Computed values

Compound  Symmetry  Functional  Remark  Result
fluorite ThO2  -  PBEsol, at 300 K with vibrations, on the crystal relaxed again in that  -  unit cell volume (Z = 4) 173.4 Å³
WC-type NbN  P-6m2  PW91  -  unit cell volume (2 atoms) 21.92 Å³
rock salt ZnS  -  LDA  -  unit cell volume 122.1 Å³; number of formula units Z 4; volume per atom 15.26 Å³
rhombohedral In6AlSb7  R3m  r²SCAN  -  unit cell volume (hexagonal axes, 42 atoms) 1444 Å³; volume per atom 34.38 Å³
trigonal RuCoNiGe6  P3m1  PBEsol  -  unit cell volume 138.7 Å³; number of atoms in the cell 9; volume per atom 15.41 Å³
rhombohedral GaBAs2  R3m  r²SCAN  -  unit cell volume (hexagonal axes, Z = 3) 217.7 Å³
monoclinic TiSnPt2Se8  Cm  HSE06+D3  -  unit cell volume (24 atoms) 564.5 Å³
cubic Rh3Ge  Pm-3m  PBE  -  unit cell volume (4 atoms) 56.80 Å³; volume per atom 14.20 Å³
cubic Li  Im-3m  r²SCAN  -  unit cell volume (2 atoms) 42.09 Å³
orthorhombic NbRuCo  Imma  PET-OMat-S (machine-learned potential)  -  unit cell volume (Z = 4) 170.5 Å³
monoclinic TlPb2Br4Cl3  C2/m  r2SCAN+rVV10  -  unit cell volume 580.4 Å³; number of formula units Z 2
Ba2HfNbO6  Fm-3m  r²SCAN  -  unit cell volume 563.8 Å³; number of atoms in the cell 40
In2SeS  P-6m2  PBE+D3(BJ)  -  unit cell volume (8 atoms) 221.6 Å³; volume per atom 27.70 Å³
hexagonal YThCu6Be4  P6/mmm  r²SCAN  -  unit cell volume 163.8 Å³; number of formula units Z 1
trigonal Cs2LiIrBr6  P-3m1  r²SCAN  -  unit cell volume 319.7 Å³; number of formula units Z 1
triclinic CsBaSi2NH6F22  P1  r²SCAN  -  unit cell volume 466.0 Å³; number of atoms in the cell 33
trigonal Ga2AlN3  P3m1  PBEsol  -  unit cell volume (Z = 1) 68.50 Å³
rhombohedral MnPbSTe  R3m  PBEsol  not the ground state  unit cell volume (hexagonal axes, Z = 3) 386.5 Å³
rhombohedral PtP  R-3m  rev-vdW-DF2  -  unit cell volume (hexagonal axes) 199.0 Å³; number of formula units Z 6
trigonal Co2RhAl3  P-3m1  PW91  -  unit cell volume (Z = 1) 74.17 Å³
monoclinic ordered K0.5Li0.5NH2SO3  P21  r²SCAN  -  unit cell volume 373.8 Å³; number of atoms in the cell 32; volume per atom 11.68 Å³
α-V2O5  Pmmn  LDA  doubtful: it relaxed to a cell whose proportions differ from the given one's by over 8%  unit cell volume (Z = 2) 162.5 Å³
RuCo2NiSi8  R3m  PBE  -  unit cell volume (hexagonal axes, 36 atoms) 485.7 Å³
tetragonal Mg5VO6  P4/mmm  r2SCAN+U  -  unit cell volume (12 atoms) 113.5 Å³